DFT results

Mn5Co6Ga intermetallic in #65 / r2SCAN / volume 11.4 Å³/atom
NaHgOsO4 in Cmcm / r2SCAN+rVV10 / volume 19.0 Å³/atom
Fe2YGeP in #107 / SevenNet-0 (machine-learned potential) / volume 15.1 Å³/atom
Ba2Mg4Bi3Sb (barium magnesium bismuth antimonide) in #156 / r2SCAN / volume 33.9 Å³/atom
HfNi5Sb (hafnium nickel antimonide) in #123 / r2SCAN / volume 14.0 Å³/atom
FrH5I2O6F4 in #14 / r2SCAN / volume 14.1 Å³/atom
TiW2NiSi4 in Pm / HSE06 / volume 13.6 Å³/atom
CsCl-type CuY / r2SCAN / volume 20.8 Å³/atom
ScAuIn in P-62m / r2SCAN / volume 20.4 Å³/atom
La2Cd2Sb2N in #139 / PBEsol / volume 24.9 Å³/atom
LiAg2PaS4 (lithium silver protactinium sulfide) in #10 / r2SCAN / volume 20.2 Å³/atom
Nb3Te2Se4 in P1 / r2SCAN+D3(BJ)-ATM / volume 24.2 Å³/atom